Simulation summary

Crystal  Space group  Functional  Result
C8H8ClIO  P2_1/c  r2SCAN+rVV10  I quadrupolar coupling constant C_Q (absolute value) 1704 MHz; highest I NQR frequency 511 MHz; V_zz at the Cl nucleus 34.3 ×10²¹ V/m²; (V_xx − V_yy)/V_zz at the Cl site 0.12; Cl quadrupolar coupling constant C_Q (absolute value) 67.7 MHz; highest Cl NQR frequency 33.9 MHz
C12H16N6NiO2S2  P-1  r2SCAN+rVV10  O quadrupolar coupling constant C_Q (absolute value) 8.69 MHz; highest O NQR frequency 2.44 MHz; V_zz at the S nucleus 21.6 ×10²¹ V/m²; (V_xx − V_yy)/V_zz at the S site 0.07; S quadrupolar coupling constant C_Q (absolute value) 36.2 MHz; highest S NQR frequency 18.1 MHz
Rb2NaPdF6  I4/mmm  r²SCAN  Na quadrupolar coupling constant C_Q (absolute value) 1.83 MHz; highest Na NQR frequency 0.915 MHz
AlCrGa2Se6  C2/c  r²SCAN  Al quadrupolar coupling constant C_Q (absolute value) 5.05 MHz; highest Al NQR frequency 1.51 MHz; V_zz at the Cr nucleus 0.73 ×10²¹ V/m²; (V_xx − V_yy)/V_zz at the Cr site 0.40; Cr quadrupolar coupling constant C_Q (absolute value) 2.65 MHz; highest Cr NQR frequency 1.36 MHz
Cl2Cs3I3Na2  I4/mmm  r2SCAN+rVV10  Cl quadrupolar coupling constant C_Q (absolute value) 1.36 MHz; highest Cl NQR frequency 0.682 MHz
GaLi2Ni3O8  C2/m  r2SCAN+U  Ga quadrupolar coupling constant C_Q (absolute value) 20.8 MHz; highest Ga NQR frequency 11.0 MHz
ordered Ba0.5Sr0.5Pt5  Pmmm  r²SCAN  Sr quadrupolar coupling constant C_Q (absolute value) 50.6 MHz; highest Sr NQR frequency 8.43 MHz
HoO6RuSr2  P2_1/c  r²SCAN  Ru quadrupolar coupling constant C_Q (absolute value) 5.28 MHz; highest Ru NQR frequency 1.41 MHz
Br6RbTlZr  P-31c  r2SCAN+rVV10  Br quadrupolar coupling constant C_Q (absolute value) 95.2 MHz; highest Br NQR frequency 50.0 MHz
Al2GaO12P3  C2  r²SCAN  Al quadrupolar coupling constant C_Q (absolute value) 4.03 MHz; highest Al NQR frequency 1.17 MHz
Al3Ge2PdZr3  P-62m  r²SCAN  Pd quadrupolar coupling constant C_Q (absolute value) 33.4 MHz; highest Pd NQR frequency 10.0 MHz; V_zz at the Al nucleus -1.58 ×10²¹ V/m²; (V_xx − V_yy)/V_zz at the Al site 0.03; Al quadrupolar coupling constant C_Q (absolute value) 5.59 MHz; highest Al NQR frequency 1.68 MHz
Ba2BiLaO6  I4/m  r²SCAN  La quadrupolar coupling constant C_Q (absolute value) 0.703 MHz; highest La NQR frequency 0.151 MHz; V_zz at the Bi nucleus -0.115 ×10²¹ V/m²; (V_xx − V_yy)/V_zz at the Bi site 0.00; Bi quadrupolar coupling constant C_Q (absolute value) 1.18 MHz; highest Bi NQR frequency 0.196 MHz
BaIr4In2Ge4  I-42m  r²SCAN  In quadrupolar coupling constant C_Q (absolute value) 416 MHz; highest In NQR frequency 68.0 MHz; V_zz at the Ge nucleus -18.4 ×10²¹ V/m²; (V_xx − V_yy)/V_zz at the Ge site 0.19; Ge quadrupolar coupling constant C_Q (absolute value) 87.0 MHz; highest Ge NQR frequency 14.5 MHz
Ga4Sc4Y5  I4/m  r²SCAN  Ga quadrupolar coupling constant C_Q (absolute value) 11.7 MHz; highest Ga NQR frequency 6.26 MHz
CaCeCu2Ge2  P-3m1  r²SCAN  Cu quadrupolar coupling constant C_Q (absolute value) 40.3 MHz; highest Cu NQR frequency 20.1 MHz; V_zz at the Ge nucleus 2.67 ×10²¹ V/m²; (V_xx − V_yy)/V_zz at the Ge site 0.01; Ge quadrupolar coupling constant C_Q (absolute value) 12.7 MHz; highest Ge NQR frequency 2.11 MHz
Br2Fe2I6Mn  P-3  r2SCAN+U+rVV10  Br quadrupolar coupling constant C_Q (absolute value) 154 MHz; highest Br NQR frequency 77.1 MHz